{"formula": "Zr2TiAu", "sg": "P4/mmm", "xc": "DFT-PBEsol", "volume of the conventional unit cell (4 atoms) [Å³]": 77.48}
{"formula": "AuAsF6", "sg": "Fm-3m", "xc": "DFT-r2SCAN", "remark": "doubtful", "volume of the unit cell (Z = 4) [Å³]": 596.0}
{"formula": "2H delafossite AlAgO2", "xc": "DFT-PBEsol", "unit cell volume [Å³]": 87.62, "number of formula units Z": 2}
{"formula": "Ni2C", "sg": "R-3m", "xc": "DFT-r2SCAN", "unit cell volume (hexagonal axes) [Å³]": 745.9, "number of atoms in the cell": 72, "volume per atom [Å³]": 10.36}
{"formula": "In2AlN3", "sg": "Cm", "xc": "DFT-PBE", "cell volume (24 atoms) [Å³]": 336.9}
{"formula": "Ga3Pt2Y2", "sg": "C2/m", "xc": "DFT-r2SCAN", "unit cell volume (Z = 2) [Å³]": 265.4, "volume per atom [Å³]": 18.96}
{"formula": "C26H12F6P2S4", "sg": "P-1", "xc": "r2SCAN+D3(BJ)", "cell volume V (Z = 2) [Å³]": 1149}
{"formula": "high-temperature clinoenstatite (MgSiO3)", "sg": "C2/c", "xc": "optB88-vdW", "cell volume V (Z = 8) [Å³]": 440.6, "volume per atom [Å³]": 11.01}
{"formula": "Ru5Co4", "sg": "I4/mmm", "xc": "SevenNet-0 (machine-learned potential)", "unit cell volume [Å³]": 226.9, "number of atoms in the cell": 18}
{"formula": "Ta3Te2Se", "sg": "P-6m2", "xc": "DFT-PBEsol", "unit cell volume [Å³]": 114.6, "number of formula units Z": 1}
{"formula": "PbO", "sg": "C2/c", "xc": "r2SCAN+rVV10", "volume of the conventional unit cell [Å³]": 909.6, "number of formula units Z": 24}
{"formula": "RuSi", "sg": "C2/m", "xc": "GAM", "unit cell volume (8 atoms) [Å³]": 114.1}
{"formula": "Ca7BaF16", "sg": "Fm-3m", "xc": "PBE0", "volume of the unit cell [Å³]": 1379, "number of atoms in the cell": 96}
{"formula": "Nb5CN4", "sg": "R-3m", "xc": "DFT-PBEsol", "cell volume (hexagonal axes) [Å³]": 318.4, "number of atoms in the cell": 30}
{"formula": "ZrS2", "sg": "Fd-3m", "xc": "DFT-HSE06", "unit cell volume (Z = 16) [Å³]": 1141}
{"formula": "Pd3Nd2Sb4", "sg": "P21/m", "xc": "r2SCAN+rVV10", "unit cell volume (Z = 2) [Å³]": 416.7}